Simulation summary

| Compound | Symmetry | Theory | Result |
|---|---|---|---|
| Ca2MgFe(CO3)4 | P-1 | r2SCAN+U | unit cell volume (Z = 1) 216.2 Å³ |
| Cu₃Rh₂ | R3̄m, rhombohedral | PET-MAD-S 1.6 (machine-learned potential) | unit cell volume (hexagonal axes, Z = 3) 189.7 Å³; volume per atom 12.64 Å³ |
| Ti3FeSi4 | R3 | DFT-PBE | unit cell volume (hexagonal axes) 340.7 Å³; number of formula units Z 3 |
| LiGaI₄ (lithium tetraiodogallate) | P4̄m2, tetragonal | PBE+D3(BJ) | unit-cell volume (Z = 1) 203.0 Å³ |
| C₄GaO₄Sc₃Y₄ | Pm, monoclinic | SevenNet-0 (machine-learned potential) | unit cell volume 244.6 Å³; number of formula units Z 1 |
| In4AsP3 | Amm2 | DFT-r2SCAN | volume of the conventional unit cell 422.6 Å³; number of formula units Z 2 |
| AsAuO₄ | I4̄, tetragonal | DFT-HSE06 | unit cell volume 166.8 Å³; number of atoms in the cell 12 |
| Ge₂Si₃Sn | Imm2, orthorhombic | DFT-PBEsol | unit cell volume 276.9 Å³; number of formula units Z 2 |
| ClIN₂Zn₄ | P2₁, monoclinic | DFT-PBE | unit cell volume 312.2 Å³; number of atoms in the cell 16 |
| CoRuY₄ | I422, tetragonal | DFT-r2SCAN | unit cell volume 287.2 Å³; number of atoms in the cell 12; volume per atom 23.93 Å³ |
| Ag₄Ir₃NbO₃₂S₈ | C2/m, monoclinic | r2SCANh | unit-cell volume 1230 Å³; number of atoms in the cell 96; volume per atom 12.81 Å³ |
| HScSeTe | Cmc2₁, orthorhombic | rev-vdW-DF2 | conventional cell volume (16 atoms) 377.0 Å³; volume per atom 23.56 Å³ |